Task: estimate the r2SCAN+U result for MnSbO4 in Cm.
Answer: cell volume (Z = 8) 592.8 Å³

Task: estimate the r2SCAN result for La2MgZn3Ga4 in P-4m2.
Answer: unit cell volume (10 atoms) 202.7 Å³

Q: What does HSE06 give for Au6Sn5 in C2/c?
A: The unit cell volume is 991.6 Å³ and the number of formula units Z is 4.

Q: What does PBEsol give for orthorhombic GeSiO4 in Cmmm, orthorhombic?
A: The volume of the unit cell is 103.5 Å³, the number of formula units Z is 2 and the volume per atom is 8.623 Å³.

Task: estimate the OFR2 result for CrB2 in P63/mmc.
Answer: conventional cell volume 93.22 Å³, number of atoms in the cell 12 and volume per atom 7.768 Å³

Q: What does PBEsol give for rhombohedral InAlPSb in R3m, rhombohedral?
A: The volume of the unit cell (hexagonal axes) is 326.5 Å³ and the number of atoms in the cell is 12.

Q: What does MACE-MPA-0 (machine-learned potential) give for HfFeIrAl in F-43m?
A: The conventional cell volume (16 atoms) is 236.5 Å³.

Q: What does r2SCAN+D3(BJ)-ATM give for rhombohedral La6IrO12 in R-3, rhombohedral?
A: The unit cell volume (hexagonal axes) is 907.5 Å³ and the number of formula units Z is 3.

Q: What does r2SCAN give for tetragonal La2Sc2BiSb in I4mm, tetragonal?
A: The unit cell volume (Z = 2) is 353.7 Å³.

Q: What does r2SCAN+rVV10 give for orthorhombic NaSn4Te5 in Immm, orthorhombic?
A: The unit cell volume is 619.2 Å³ and the number of formula units Z is 2.

Q: What does r2SCAN-L give for tetragonal CsNaCdS2 in I-4m2, tetragonal?
A: The unit cell volume is 277.8 Å³ and the number of formula units Z is 2.

Q: What does r2SCAN+U give for CoZrRuO6 in Pna21?
A: The unit cell volume (Z = 4) is 369.4 Å³.

Q: What does r2SCAN give for monoclinic cadmium tellurate (CdTeO4) in P2/c, monoclinic?
A: The unit cell volume (Z = 2) is 153.2 Å³.

Q: What does LDA give for cubic MgZn3Se4 in P-43m, cubic?
A: The cell volume (8 atoms) is 179.8 Å³ and the volume per atom is 22.47 Å³.

Q: What does r2SCAN give for orthorhombic NdInVN3 in Cmcm, orthorhombic?
A: The volume of the conventional unit cell (24 atoms) is 421.2 Å³.

Task: estimate the MACE-MPA-0 (machine-learned potential) result for cubic BaSrLuAsO6 in F-43m, cubic.
Answer: volume of the conventional unit cell 534.5 Å³ and number of formula units Z 4